Within r²SCAN+rVV10, BaSiN2 (space group Cmce) is found to have a net magnetic moment of 0.00 μB/formula unit. YCuZnAs2 (space group P3m1) was studied in HSEsol, where its net magnetic moment equals 0.00 μB/formula unit. Ni2GaSn3 (space group Fd-3m) was studied in GGA-PBE, where its net magnetic moment equals 0.00 μB/formula unit. Within r²SCAN, PuFeAl (space group C2/m) is found to have a net magnetic moment of 3.46 μB/formula unit. WVS4 (space group Cmmm) was studied in GGA-PBE, where its net magnetic moment equals 0.49 μB/formula unit. Sr5Si2BrF (space group I4/mcm) was studied in r²SCAN, where its net magnetic moment equals 0.00 μB/formula unit. Within r²SCAN, YZrPd6 (space group P63/mmc) is found to have a net magnetic moment of 0.00 μB/formula unit. Within r²SCAN, V12NiSn3 (space group Pmmm) is found to have a net magnetic moment of 0.00 μB/formula unit. Within r²SCAN+D4, YbAl2GeTe5 (space group R3m) (remark: the magnetic order is undecided) is found to have a net magnetic moment of 0.08 μB/formula unit. RaMnAm2S5 (space group I4/mcm) was studied in r²SCAN, where its net magnetic moment equals 17.00 μB/formula unit. GaNH2 (space group P3m1) was studied in HSE06+D3, where its net magnetic moment equals 0.00 μB/formula unit. Within r²SCAN+rVV10, AsTeI (space group P3m1) is found to have a net magnetic moment of 0.00 μB/formula unit. Fe3AlSi2P (space group Pmma) was studied in r²SCAN (remark: the magnetic order is undecided), where its net magnetic moment equals 0.00 μB/formula unit. orthorhombic LaFeO3 (space group Pnma) was studied in r²SCAN+U, where its net magnetic moment equals 0.00 μB/formula unit. Ti2MnPt2CoAl2 (space group C2) was studied in GGA-PBEsol (remark: not the ground state), where its net magnetic moment equals 1.34 μB/formula unit. Within vdW-DF3-opt2, AuCu3-type YPd3 is found to have a net magnetic moment of 0.00 μB/formula unit. CdInIO6 (space group P321) was studied in HSE06+D3, where its net magnetic moment equals 0.00 μB/formula unit. Within r²SCAN+rVV10, CsNa2AsO4 (space group I-42m) is found to have a net magnetic moment of 0.00 μB/formula unit. YIr2Si2 (space group I4/mmm) was studied in r²SCAN, where its net magnetic moment equals 0.00 μB/formula unit. Within r²SCAN, BaLa2MnS5 (space group I4/mcm) is found to have a net magnetic moment of 0.00 μB/formula unit. Within r²SCAN+U+rVV10, PbCdMnCl6 (space group P-31c) is found to have a net magnetic moment of 0.00 μB/formula unit. Within N12, Mn2Ge2STe3 (space group R3m) (remark: not the ground state) is found to have a net magnetic moment of 8.34 μB/formula unit. VCrRhIr (space group Pmmm) was studied in r²SCAN, where its net magnetic moment equals 0.00 μB/formula unit. Bi2CdO4 (space group R-3m) was studied in r²SCAN+rVV10, where its net magnetic moment equals 0.00 μB/formula unit.